Computed values

Crystal; Space group; Case; Method; Remark; Result
Hf2 Se6 Zr1; C2/m; p-type carriers; HSE06 + spin-orbit coupling; -; "largest ratio of power factor to scattering time at room temperature 5.7 ×10¹⁰ W/(m K² s); largest ratio of power factor to scattering time at 600 K 18 ×10¹⁰ W/(m K² s); largest ratio of power factor to scattering time at 900 K 32 ×10¹⁰ W/(m K² s)"
CdI2-type ZrSe2; -; electrons as charge carriers; r2SCAN + spin-orbit coupling; The undoped crystal's own electrons and holes change the coefficient by 10 μV/K or more up to 10¹⁹ per cm³ at 600 K and up to 10¹⁹ at 900 K, and the second set's often at heavier doping and lower temperature too. Those values hang on the gap, and on giving electrons and holes the same relaxation time. r2SCAN usually makes a gap too narrow. HSE06 gives these bands a gap of 0.80 eV; maximum power factor per unit relaxation time (PF/τ) for Seebeck magnitudes ≥ 100 μV/K at room temperature 19 ×10¹⁰ W/(m K² s)
CaCuScTe2Se; Cmcm; electrons; HSE06 + spin-orbit coupling; -; maximum power factor per unit relaxation time (PF/τ) for Seebeck magnitudes ≥ 100 μV/K at 600 K 10 ×10¹⁰ W/(m K² s)
C1 F1 La1 N2; Cmcm; electrons as charge carriers; r2SCAN + spin-orbit coupling; -; "largest ratio of power factor to scattering time at room temperature 3.9 ×10¹⁰ W/(m K² s); largest ratio of power factor to scattering time at 600 K 10 ×10¹⁰ W/(m K² s); largest ratio of power factor to scattering time at 900 K 16 ×10¹⁰ W/(m K² s)"
Co1 Ga3; P42/mnm; electrons as charge carriers; r2SCAN + spin-orbit coupling; The undoped crystal's own electrons and holes change the coefficient by 10 μV/K or more up to 10²¹ per cm³ at 300 K, up to 10²¹ at 600 K and up to 10²¹ at 900 K, and the second set's often at heavier doping and lower temperature too. Those values hang on the overlap, and on giving electrons and holes the same relaxation time; "largest ratio of power factor to scattering time at room temperature 0.59 ×10¹⁰ W/(m K² s); largest ratio of power factor to scattering time at 600 K 4.4 ×10¹⁰ W/(m K² s); largest ratio of power factor to scattering time at 900 K 16 ×10¹⁰ W/(m K² s)"
cristobalite-like BPO4; -; p-type carriers; r2SCAN + spin-orbit coupling; -; "largest ratio of power factor to scattering time at room temperature 37 ×10¹⁰ W/(m K² s); largest ratio of power factor to scattering time at 600 K 36 ×10¹⁰ W/(m K² s); largest ratio of power factor to scattering time at 900 K 31 ×10¹⁰ W/(m K² s)"
CuAu-ordered CuInTe2; P-4m2; electrons; r2SCAN + spin-orbit coupling; The undoped crystal's own electrons and holes change the coefficient by 10 μV/K or more up to 10¹⁹ per cm³ at 600 K and up to 10¹⁹ at 900 K, and the second set's often at heavier doping and lower temperature too. Those values hang on the gap, and on giving electrons and holes the same relaxation time. r2SCAN usually makes a gap too narrow. HSE06 gives these bands a gap of 0.63 eV; "maximum power factor per unit relaxation time (PF/τ) for Seebeck magnitudes ≥ 100 μV/K at 600 K 12 ×10¹⁰ W/(m K² s); maximum power factor per unit relaxation time (PF/τ) for Seebeck magnitudes ≥ 100 μV/K at 900 K 24 ×10¹⁰ W/(m K² s)"
ordered LiTa0.25Nb0.75O3; R3; p-type carriers; HSE06 + spin-orbit coupling; -; "largest ratio of power factor to scattering time at room temperature 16 ×10¹⁰ W/(m K² s); largest ratio of power factor to scattering time at 600 K 28 ×10¹⁰ W/(m K² s); largest ratio of power factor to scattering time at 900 K 30 ×10¹⁰ W/(m K² s)"
Cd1 Cu2 S1 Se3 Sn1; Cm; electrons as charge carriers; r2SCAN + spin-orbit coupling; The undoped crystal's own electrons and holes change the coefficient by 10 μV/K or more up to 10¹⁸ per cm³ at 300 K, up to 10¹⁹ at 600 K and up to 10¹⁹ at 900 K, and the second set's often at heavier doping and lower temperature too. Those values hang on the gap, and on giving electrons and holes the same relaxation time. r2SCAN usually makes a gap too narrow. HSE06 gives these bands a gap of 0.71 eV; "largest ratio of power factor to scattering time at room temperature 0.76 ×10¹⁰ W/(m K² s); largest ratio of power factor to scattering time at 600 K 4.5 ×10¹⁰ W/(m K² s); largest ratio of power factor to scattering time at 900 K 11 ×10¹⁰ W/(m K² s)"
Ga2TeSe2; I41md; electrons; r2SCAN + spin-orbit coupling; -; "largest ratio of power factor to scattering time at room temperature 13 ×10¹⁰ W/(m K² s); largest ratio of power factor to scattering time at 600 K 35 ×10¹⁰ W/(m K² s); largest ratio of power factor to scattering time at 900 K 49 ×10¹⁰ W/(m K² s)"
double perovskite Ba2CaTeO6; -; electrons as charge carriers; HSE06 + spin-orbit coupling; -; "largest ratio of power factor to scattering time at room temperature 2.7 ×10¹⁰ W/(m K² s); largest ratio of power factor to scattering time at 600 K 7.3 ×10¹⁰ W/(m K² s); largest ratio of power factor to scattering time at 900 K 13 ×10¹⁰ W/(m K² s)"
Ag1 Co1 S2; R-3m; p-type carriers; HSE06 + spin-orbit coupling; -; maximum power factor per unit relaxation time (PF/τ) for Seebeck magnitudes ≥ 100 μV/K at room temperature 7.1 ×10¹⁰ W/(m K² s)
La2 S5 Sn1; Pbam; electrons as charge carriers; HSE06 + spin-orbit coupling; -; maximum power factor per unit relaxation time (PF/τ) for Seebeck magnitudes ≥ 100 μV/K at 900 K 11 ×10¹⁰ W/(m K² s)
wurtzite AlN; -; electrons as charge carriers; HSE06 + spin-orbit coupling; -; maximum power factor per unit relaxation time (PF/τ) for Seebeck magnitudes ≥ 100 μV/K at 900 K 12 ×10¹⁰ W/(m K² s)
huntite-type YGa3(BO3)4; -; p-type carriers; HSE06 + spin-orbit coupling; -; "largest ratio of power factor to scattering time at room temperature 14 ×10¹⁰ W/(m K² s); largest ratio of power factor to scattering time at 600 K 15 ×10¹⁰ W/(m K² s); largest ratio of power factor to scattering time at 900 K 16 ×10¹⁰ W/(m K² s)"
C1 Cs1 F1 O3 Pb1; P-6m2; electrons as charge carriers; HSE06 + spin-orbit coupling; -; "largest ratio of power factor to scattering time at room temperature 6.2 ×10¹⁰ W/(m K² s); largest ratio of power factor to scattering time at 600 K 20 ×10¹⁰ W/(m K² s); largest ratio of power factor to scattering time at 900 K 36 ×10¹⁰ W/(m K² s)"
F6 Ge1 Mg1; R-3; p-type carriers; r2SCAN + spin-orbit coupling; The holes are so heavy that they may hop rather than move in bands, which the calculation assumes; "largest ratio of power factor to scattering time at room temperature 16 ×10¹⁰ W/(m K² s); largest ratio of power factor to scattering time at 600 K 16 ×10¹⁰ W/(m K² s); largest ratio of power factor to scattering time at 900 K 15 ×10¹⁰ W/(m K² s)"
S1 Sc1 Se1; P-1; p-type carriers; r2SCAN + spin-orbit coupling; -; "largest ratio of power factor to scattering time at room temperature 14 ×10¹⁰ W/(m K² s); largest ratio of power factor to scattering time at 600 K 35 ×10¹⁰ W/(m K² s); largest ratio of power factor to scattering time at 900 K 56 ×10¹⁰ W/(m K² s)"
O6 Sr1 Ta2; Pnma; electrons as charge carriers; r2SCAN + spin-orbit coupling; -; maximum power factor per unit relaxation time (PF/τ) for Seebeck magnitudes ≥ 100 μV/K at room temperature 7.3 ×10¹⁰ W/(m K² s)
BPSe4; I-4; electrons; HSE06 + spin-orbit coupling; -; "largest ratio of power factor to scattering time at room temperature 4.4 ×10¹⁰ W/(m K² s); largest ratio of power factor to scattering time at 600 K 11 ×10¹⁰ W/(m K² s); largest ratio of power factor to scattering time at 900 K 19 ×10¹⁰ W/(m K² s)"
BaLaCuS3; Pnma; electrons; HSE06 + spin-orbit coupling; -; "largest ratio of power factor to scattering time at room temperature 4.3 ×10¹⁰ W/(m K² s); largest ratio of power factor to scattering time at 600 K 11 ×10¹⁰ W/(m K² s); largest ratio of power factor to scattering time at 900 K 18 ×10¹⁰ W/(m K² s)"
hexagonal BaBr2; -; p-type carriers; HSE06 + spin-orbit coupling; -; "largest ratio of power factor to scattering time at room temperature 12 ×10¹⁰ W/(m K² s); largest ratio of power factor to scattering time at 600 K 20 ×10¹⁰ W/(m K² s); largest ratio of power factor to scattering time at 900 K 23 ×10¹⁰ W/(m K² s)"
NdRuAsO; P4/nmm; holes; r2SCAN + spin-orbit coupling; The undoped crystal's own electrons and holes change the coefficient by 10 μV/K or more up to 10²¹ per cm³ at 300 K, up to 10²¹ at 600 K and up to 10²¹ at 900 K, and the second set's often at heavier doping and lower temperature too. Those values hang on the overlap, and on giving electrons and holes the same relaxation time. r2SCAN can close a real gap. In the DFT code and without spin-orbit coupling, HSE06 gives these bands no gap; "largest ratio of power factor to scattering time at room temperature 0.12 ×10¹⁰ W/(m K² s); largest ratio of power factor to scattering time at 600 K 0.18 ×10¹⁰ W/(m K² s); largest ratio of power factor to scattering time at 900 K 0.32 ×10¹⁰ W/(m K² s)"
gamma-Li2BeSiO4; -; p-type carriers; HSE06 + spin-orbit coupling; -; "largest ratio of power factor to scattering time at room temperature 10 ×10¹⁰ W/(m K² s); largest ratio of power factor to scattering time at 600 K 26 ×10¹⁰ W/(m K² s); largest ratio of power factor to scattering time at 900 K 33 ×10¹⁰ W/(m K² s)"
Sn(SO3)2; P21/c; holes; HSE06 + spin-orbit coupling; -; "largest ratio of power factor to scattering time at room temperature 6.4 ×10¹⁰ W/(m K² s); largest ratio of power factor to scattering time at 600 K 14 ×10¹⁰ W/(m K² s); largest ratio of power factor to scattering time at 900 K 19 ×10¹⁰ W/(m K² s)"
tetragonal spinel Zn2GeO4; -; p-type carriers; r2SCAN + spin-orbit coupling; -; "largest ratio of power factor to scattering time at room temperature 28 ×10¹⁰ W/(m K² s); largest ratio of power factor to scattering time at 600 K 46 ×10¹⁰ W/(m K² s); largest ratio of power factor to scattering time at 900 K 48 ×10¹⁰ W/(m K² s)"
cotunnite-type PbBr2; -; p-type carriers; HSE06 + spin-orbit coupling; -; "largest ratio of power factor to scattering time at room temperature 23 ×10¹⁰ W/(m K² s); largest ratio of power factor to scattering time at 600 K 34 ×10¹⁰ W/(m K² s); largest ratio of power factor to scattering time at 900 K 38 ×10¹⁰ W/(m K² s)"
Ag1 Ba1 F6 Ga1; P312; p-type carriers; r2SCAN + spin-orbit coupling; The holes are so heavy that they may hop rather than move in bands, which the calculation assumes; "largest ratio of power factor to scattering time at room temperature 2.2 ×10¹⁰ W/(m K² s); largest ratio of power factor to scattering time at 600 K 1.7 ×10¹⁰ W/(m K² s); largest ratio of power factor to scattering time at 900 K 1.3 ×10¹⁰ W/(m K² s)"
luzonite-type In0.75Ga0.25As; P-43m; p-type carriers; r2SCAN + spin-orbit coupling; The undoped crystal's own electrons and holes change the coefficient by 10 μV/K or more up to 10¹⁸ per cm³ at 300 K, up to 10¹⁹ at 600 K and up to 10¹⁹ at 900 K, and the second set's often at heavier doping and lower temperature too. Those values, of which some even have their sign reversed, hang on the gap, and on giving electrons and holes the same relaxation time. r2SCAN usually makes a gap too narrow. HSE06 gives these bands a gap of 0.48 eV; "maximum power factor per unit relaxation time (PF/τ) for Seebeck magnitudes ≥ 100 μV/K at room temperature 6.2 ×10¹⁰ W/(m K² s); maximum power factor per unit relaxation time (PF/τ) for Seebeck magnitudes ≥ 100 μV/K at 600 K 28 ×10¹⁰ W/(m K² s)"
Au3 Ge1 P7; P21/m; electrons as charge carriers; r2SCAN + spin-orbit coupling; The undoped crystal's own electrons and holes change the coefficient by 10 μV/K or more up to 10²⁰ per cm³ at 300 K, up to 10²⁰ at 600 K and up to 10²¹ at 900 K, and the second set's often at heavier doping and lower temperature too. Those values, of which some even have their sign reversed, hang on the overlap, and on giving electrons and holes the same relaxation time. r2SCAN can close a real gap. HSE06 gives these bands no gap; "largest ratio of power factor to scattering time at room temperature 2.8 ×10¹⁰ W/(m K² s); largest ratio of power factor to scattering time at 600 K 7.8 ×10¹⁰ W/(m K² s); largest ratio of power factor to scattering time at 900 K 13 ×10¹⁰ W/(m K² s)"
Ag2MgSnS4; P-42m; electrons; HSE06 + spin-orbit coupling; -; "maximum power factor per unit relaxation time (PF/τ) for Seebeck magnitudes ≥ 100 μV/K at room temperature 2.2 ×10¹⁰ W/(m K² s); maximum power factor per unit relaxation time (PF/τ) for Seebeck magnitudes ≥ 100 μV/K at 600 K 9.8 ×10¹⁰ W/(m K² s)"
In2 O5 Sr2; C2/m; p-type carriers; r2SCAN + spin-orbit coupling; -; "largest ratio of power factor to scattering time at room temperature 18 ×10¹⁰ W/(m K² s); largest ratio of power factor to scattering time at 600 K 33 ×10¹⁰ W/(m K² s); largest ratio of power factor to scattering time at 900 K 38 ×10¹⁰ W/(m K² s)"